Computed values

r2SCAN+U ΔSCF, scaled to measurement gives the barium niobium oxide Ba5Nb2O10 (#36) an est. first 4f-to-5d transition energy of Ce(III) in absorption of 2.48 eV.

r2SCAN and PBEsol+U predicts that tetragonal FeLaAsO has a static relative permittivity of 31.

r2SCAN gives a substitutional strontium impurity at the hafnium site adjacent to a substitutional lanthanum impurity at the zirconium site in ordered Hf0.5Zr0.5O2 (#7) (atomically ordered alloy) a metastable trap level Et − Ev (−/2−) of 0.78 eV and a metastable trap level Et − Ev (2−/3−) of 0.45 eV.

r2SCAN predicts that the lanthanum magnesium aluminum sulfide La3MgAlS7 (#173) has an energy above hull (E_hull) of 0.0 meV per atom, a cohesive energy (E_coh) of 5.30 eV atom⁻¹ and a calculated density of 4.13 g cm⁻³.

r2SCAN predicts that the Se 3d core level of α-Bi2O2(SeO3) (Aem2) (reference: 2H-NbSe2, in space group 194) has a BE relative to the VBM of 56.66 eV, a core-electron binding energy shift (ΔCEBE) of 3.56 eV, an initial-state term of the binding energy shift ΔEB of 2.07 eV and a screening contribution to ΔEB of 1.48 eV.

r2SCAN with HSE06's shift predicts that amorphous Ge40Te35S25 (remark: a learned potential made the glass) has an optical constant n at 1550 nm of 3.663.

r2SCAN gives the calcium actinium silicide CaAc2Si2 (#127) a DOS at the Fermi level of 0.26 per eV per atom.

PBEsol gives AgCuBaGeS3Se (#1) (constrained to the SrCuAgGeS3Se lattice) a lowest Γ-point phonon frequency excluding acoustic modes (imaginary reported as negative) of 12.47 cm⁻¹.

r2SCAN+rVV10 predicts that the silver telluride Ag4Te3 (#227) has a mean atomic volume of 28 Å3/atom.

r2SCAN+rVV10 predicts that the niobium molybdenum nitride NbMoN (#129) ((001) in-plane biaxial strain of +1%) has a mean atomic volume of 13 Å3/atom.

HSEsol gives Y4HfZrN6 (C2/m) a mean atomic volume of 13 Å3/atom.

PET-OMAD-S (machine-learned potential) gives a sheet of SnS2 (-1.2% biaxial strain in its plane) an E(ε) − E(0) of 3.085 meV per atom and a mean normal membrane stress (tension positive) of -1.107 N/m.

PBEsol predicts that a neutral vacant arsenic site in ordered In1.5Ga0.5NAs (#38) (pure-element reservoirs, 32-atom supercell) has an energy of formation of 0.1 eV.

MS-PBEl gives V3Cr3Sb2 (R32) a calculated band gap of 0.0 eV.

r2SCAN gives the Tb-Cu-Sn compound Tb3Cu4Sn4 (#71) an occupation n_5p per Sn atom of 3.2 and an occupied Sn 5p band center relative to the Fermi level of -2.72 eV.

r2SCAN+SOC predicts that RhSiTe (#14) (remark: The undoped crystal's own electrons and holes change the coefficient by 10 μV/K or more up to 10¹⁸ per cm³ at 600 K and up to 10¹⁹ at 900 K, and the second set's often at heavier doping and lower temperature too. Those values hang on the gap, and on giving electrons and holes the same relaxation time. r2SCAN usually makes a gap too narrow. HSE06 gives these bands a gap of 0.95 eV) has an undoped electrical conductivity over relaxation time at 300 K of 1.1e-05 ×10¹⁸ per Ω m s, an undoped electrical conductivity over relaxation time at 600 K of 0.019 ×10¹⁸ per Ω m s and an undoped electrical conductivity over relaxation time at 900 K of 0.32 ×10¹⁸ per Ω m s.

HSE06 predicts that Ni2KTeSe (#63) (remark: doubtful: the cell and its end members may not have kept one structure) has a ΔE_mix vs. I4/mmm KNi2Te2 and I4/mmm KNi2Se2 of -35.89 meV per atom.

r2SCAN's bands fitted to HSE06's (with spin-orbit coupling) gives the gallium aluminum telluride Ga2AlTe3 (#12) an E_CBM − E_VBM of the bands used (HSE06+SOC) of 2.03 eV.

r2SCAN predicts that a substitutional arsenic impurity at the germanium site (site 1 of 3) in ordered Si0.5Ge0.5 (#187) (1 in every 24 substituted) has an energy of substitution of 0.4 eV.

r2SCAN predicts that InHf2P3O12 (#167) has an electron DOS mass mde of 8.5 m₀, an effective density of states in the conduction band at 300 K of 6.2e+20 cm^-3, an E_CB2 − E_CB1 of 0.00 eV, a hole mass of 11 m₀, a density of states effective mass of holes of 13 m₀ and a 300 K effective density of valence-band states NV of 1.2e+21 cm^-3.

r2SCANh predicts that the barium lead titanium oxide BaPbTi2O6 (#38) has a calculated band gap of 3.5 eV.

r2SCAN+SOC gives mobile electrons in chalcopyrite SnZnAs2 (#122) (remark: The undoped crystal's own electrons and holes change the coefficient by 10 μV/K or more up to 10¹⁸ per cm³ at 900 K, and the second set's often at heavier doping and lower temperature too. Those values hang on the gap, and on giving electrons and holes the same relaxation time. r2SCAN usually makes a gap too narrow. HSE06 gives these bands a gap of 0.71 eV) a S (300 K, doping 1e+18 cm⁻³) of -95 μV/K and a S (300 K, doping 1e+19 cm⁻³) of -36 μV/K.

r2SCAN+rVV10 with HSE06 band edges predicts that arsenic on the germanium site in K2GeAs2 (#72) (under the most favorable growth conditions for the defect) has a formation energy in the +1 charge state with the Fermi level at the valence band maximum of 0.33 eV, a formation energy in the 0 charge state with the Fermi level at the valence band maximum of 0.92 eV and a formation energy in the -1 charge state with the Fermi level at the valence band maximum of 2.03 eV.

r2SCAN, harmonic predicts that the barium magnesium fluoride Ba2Mg3F10 (#12) has a min ω_opt(Γ) (r2SCAN, < 0 if imaginary) of 52 cm⁻¹, a r2SCAN frequency of the highest-lying Γ phonon before the LO-TO correction of 537 cm⁻¹, a DFT (r2SCAN) frequency of the lowest-lying period-doubling lattice mode (imaginary taken as negative) of 32 cm⁻¹, a softest unstable phonon frequency calculated with the r2SCAN functional (negative, or 0 if there is none) of 0 cm⁻¹, a highest phonon frequency calculated with r2SCAN of 571 cm⁻¹ and a mean phonon wavenumber at the r²SCAN level of 270 cm⁻¹.

PBEsol predicts that ordered Zr2FePtSb0.5As1.5 (#5) has a me* of 0.52 m₀.

HSE06 predicts that the Y-Co-Ni-Pd compound Y6Co4NiPd (#139) has a magnetic moment of 0.2 μB/atom.

r2SCAN+rVV10 predicts that Ba3GeAs (#11) has an occupation n_5p per Ba atom of 6.0, an occupied Ba 5p band center relative to the Fermi level of -14.23 eV, an occupation n_4s per Ge atom of 1.7, an occupied Ge 4s band center relative to the Fermi level of -7.84 eV, an occupation n_4p per Ge atom of 3.6 and an occupied Ge 4p band center relative to the Fermi level of -1.75 eV.

r2SCAN gives LaMn3AlN4 (P42/m) a max. atomic moment of 3.47 μB, a saturation magnetization of 0.00 T, an absolute value of the spin polarization at EF of 0.00 % and an energy of the lowest non-ferromagnetic order relative to the ferromagnetic state of -372 meV per magnetic atom.

r2SCAN predicts that elpasolite ErNaCs2F6 has a square root of the per-axis mean-square displacement (MSD) of Cs at 298 K of 0.124 Å, a square root of the per-axis mean-square displacement (MSD) of Na at 298 K of 0.116 Å, a square root of the per-axis mean-square displacement (MSD) of Er at 298 K of 0.094 Å and a square root of the per-axis mean-square displacement (MSD) of F at 298 K of 0.138 Å.

r2SCAN gives TbAl4 (Imma) a reflectivity for light of wavelength 450 nm of 67 %, a reflectivity for light of wavelength 550 nm of 65 %, a reflectivity for light of wavelength 633 nm of 67 % and a reflectivity for light of wavelength 650 nm of 66 %.

PBEsol predicts that the potassium thallium sulfide KTlS3 (#36) has a me* of 0.32 m₀.

PBEsol gives Be3HgSTe3 (#38) a harmonic average of the effective mass of holes over crystal directions of 0.218 m₀.